Calculated properties

monoclinic Hg5Zn7S12 in C2, No. 5
functional: r²SCANh
unit cell volume: 1052 Å³
number of atoms in the cell: 48
volume per atom: 21.92 Å³

CuAl2-type Ta2Ni in I4/mcm, No. 140
functional: r2SCAN
unit cell volume (12 atoms): 185.4 Å³
volume per atom: 15.45 Å³

rhombohedral In3AlN4 in R3m, No. 160
functional: LDA+SOC
conventional cell volume (hexagonal axes): 331.6 Å³
number of formula units Z: 3
volume per atom: 13.82 Å³

SrGaB2O6 in R-3
functional: PBEsol
volume of the unit cell (hexagonal axes): 338.2 Å³
number of formula units Z: 3

MgCuO2 in P3m1
functional: CHGNet 0.3.0 (machine-learned potential)
unit cell volume (Z = 2): 94.93 Å³

hexagonal Co2Ge in P63/mmc
functional: PBEsol
volume of the unit cell: 66.55 Å³
number of formula units Z: 2

orthorhombic SiO2 in Immm, No. 71
functional: PBE
cell volume V: 821.2 Å³
number of atoms in the cell: 36

cubic Mg2Si in Fm-3m, No. 225
functional: PBEsol
cell volume: 253.1 Å³
number of formula units Z: 4

rhombohedral NaYSe2 in R-3m, No. 166
functional: HSEsol
volume of the conventional unit cell (hexagonal axes): 299.0 Å³
number of formula units Z: 3

Nb3WCN2 in Imm2
functional: PBEsol
cell volume V (14 atoms): 162.2 Å³

CuAu-ordered GaP0.5As0.5
functional: PBE+D3(BJ)
cell volume V (4 atoms): 86.53 Å³

tetragonal ZnRhIn2 in P4/mmm, No. 123
functional: SevenNet-0 (machine-learned potential)
unit cell volume (4 atoms): 72.72 Å³

triclinic Bi3TaO7 in P-1, No. 2
functional: r²SCAN+rVV10
cell volume V: 666.2 Å³
number of formula units Z: 4

tetragonal LiMg4V3O12 in I-42d, No. 122
functional: HSE06
cell volume V: 886.4 Å³
number of atoms in the cell: 80

tetragonal Fe2TiAl in P4/mmm, No. 123
functional: r2SCAN
unit cell volume: 51.28 Å³
number of atoms in the cell: 4

Sr2SO in P4/mmm
functional: PBE
unit cell volume: 93.35 Å³
number of formula units Z: 1
volume per atom: 23.34 Å³